[DFT (r2SCAN)] trigonal Cu1 Ni2 Sr2 [P-3m1, #164], spin-orbit: if heavy: logarithmic moment ω_log of the Eliashberg spectral function at the r2SCAN level, after any spin-orbit correction = 11.2 meV, product λ⟨ω²⟩ of EPC constant and mean square phonon frequency = 34 meV²